DFT results

[a learned potential, harmonic, on a structure that the potential relaxed and DFT didn't] MnAl7Nb8O31F (Pm, No. 6), element: F: MLIP-predicted lowest ω_opt(Γ) (< 0 if imaginary) = 71 1/cm, ML-potential frequency of the top Gamma-point phonon excluding the LO shift = 968 1/cm, minimum phonon frequency over cell-doubling q-points with a machine-learned interatomic potential (negative values denote imaginary frequencies) = 47 1/cm, imaginary soft-mode frequency from an ML potential (most negative value, 0 if none) = 0 1/cm, upper limit of the phonon spectrum predicted by an ML potential = 1036 1/cm, average phonon frequency from a machine-learning interatomic potential = 428 1/cm
[PET-MAD, harmonic, on a structure that the potential relaxed and DFT didn't] Pb3ZrO5 (P21/c, No. 14): MLIP-predicted lowest ω_opt(Γ) (< 0 if imaginary) = 11 1/cm, ML-potential frequency of the top Gamma-point phonon excluding the LO shift = 771 1/cm, minimum phonon frequency over cell-doubling q-points with a machine-learned interatomic potential (negative values denote imaginary frequencies) = 6 1/cm, imaginary soft-mode frequency from an ML potential (most negative value, 0 if none) = 0 1/cm, upper limit of the phonon spectrum predicted by an ML potential = 771 1/cm, average phonon frequency from a machine-learning interatomic potential = 274 1/cm
[PET-MAD, harmonic, on a structure that the potential relaxed and DFT didn't] La2Mg3N4 (P21/m, No. 11): MLIP-predicted lowest ω_opt(Γ) (< 0 if imaginary) = 74 1/cm, ML-potential frequency of the top Gamma-point phonon excluding the LO shift = 660 1/cm, minimum phonon frequency over cell-doubling q-points with a machine-learned interatomic potential (negative values denote imaginary frequencies) = 51 1/cm, imaginary soft-mode frequency from an ML potential (most negative value, 0 if none) = 0 1/cm, upper limit of the phonon spectrum predicted by an ML potential = 662 1/cm, average phonon frequency from a machine-learning interatomic potential = 311 1/cm
[a learned potential, harmonic, on a structure that the potential relaxed and DFT didn't] Sc2GeTe4 (R-3m, No. 166): MLIP-predicted lowest ω_opt(Γ) (< 0 if imaginary) = 45 1/cm, ML-potential frequency of the top Gamma-point phonon excluding the LO shift = 257 1/cm, minimum phonon frequency over cell-doubling q-points with a machine-learned interatomic potential (negative values denote imaginary frequencies) = 15 1/cm, imaginary soft-mode frequency from an ML potential (most negative value, 0 if none) = 0 1/cm, upper limit of the phonon spectrum predicted by an ML potential = 259 1/cm, average phonon frequency from a machine-learning interatomic potential = 122 1/cm